Simulation summary

crystal  space group  method  electronic heat capacity coefficient γ [mJ/(mol K²)]
Sr₂IrCo  R3m, #160  PBEsol+DMFT  32.588